According to HSE06 + SOC, an InAs/In0.5625Ga0.4375As heterostructure, coherently strained to (001)-oriented InP has a conduction-band edge of In0.5625Ga0.4375As above that of InAs of 0.148 eV, a valence-band edge of InAs above that of In0.5625Ga0.4375As of 0.134 eV, a calculated E_g(InAs) of 0.319 eV and a calculated E_g(In0.5625Ga0.4375As) of 0.601 eV. At the r²SCAN level, the Y3GaO(001) surface in No. 63 (Y termination above O) shows a work function φ of 2.95 eV.